With DFT (LDA), we obtain for CaAl2Si2-type BaCd2As2 in P-3m1 a cell volume of 129.4 Å³ and a number of atoms in the cell of 5.
With optB88-vdW, we obtain for rocksalt hafnium mononitride in Fm-3m, no. 225 a conventional cell volume (8 atoms) of 92.17 Å³.
Calculations on Ag4Br3Cl in Pm-3m, no. 221 with PET-MAD-S 1.6 (machine-learned potential) yield a cell volume V of 189.0 Å³, a number of formula units Z of 1 and a volume per atom of 23.62 Å³.
With r2SCAN+D3(BJ), we obtain for C9H5N in P-1, no. 2 a conventional cell volume of 324.9 Å³ and a number of formula units Z of 2.
With r2SCAN+SOC, we obtain for SnPo in F-43m, no. 216 a volume of the conventional unit cell (8 atoms) of 390.4 Å³.
With PET-OMat-S (machine-learned potential), we obtain for AuAg2Sn3 in Cmmm, no. 65 a cell volume V of 270.2 Å³, a number of formula units Z of 2 and a volume per atom of 22.51 Å³.
Calculations on niobium oxynitride (NbON) in P4/mmm, no. 123 with r2SCAN+rVV10 yield a unit cell volume (Z = 1) of 35.16 Å³ and a volume per atom of 11.72 Å³.
Calculations on potassium hydroxide (KOH) in P21/c, no. 14 with DFT-PBE yield a conventional cell volume of 172.9 Å³ and a number of atoms in the cell of 12.
Calculations on Zr6NiTe2 in P-62m, no. 189 with DFT-PBE yield a unit cell volume of 192.2 Å³ and a number of formula units Z of 1.
With r2SCAN+U, we obtain for CaPuBr6 in R-3, no. 148 a volume of the conventional unit cell (hexagonal axes, Z = 3) of 823.0 Å³ and a volume per atom of 34.29 Å³.
Calculations on ZrTiPt2Si2 in P-4m2, no. 115 with SevenNet-l3i5 (machine-learned potential) yield a cell volume V of 109.5 Å³ and a number of formula units Z of 1.
Calculations on hexagonal magnesium diboride with vdW-DF3-opt2 yield a cell volume of 28.53 Å³ and a number of formula units Z of 1.
With DFT-r2SCAN, we obtain for Zn3S2Te in Imm2 a unit-cell volume of 267.4 Å³, a number of formula units Z of 2 and a volume per atom of 22.28 Å³.
Calculations on Mg2LuZn4 in I4/mmm, no. 139 with PET-OMAD-S (machine-learned potential) yield a unit cell volume (Z = 2) of 244.1 Å³.
Calculations on NiAuIn2 in P-3m1, no. 164 with DFT-HSE06 yield a volume of the unit cell of 79.00 Å³ and a number of atoms in the cell of 4.
Calculations on Mn4P2O9 in Pnma, no. 62 with MACE-MPA-0 (machine-learned potential) yield a unit cell volume (60 atoms) of 808.4 Å³ and a volume per atom of 13.47 Å³.